First-principles data

CuAg2BaF6 in P21/c was studied in r²SCAN, where its m(Cu) equals 0.77 μ_B.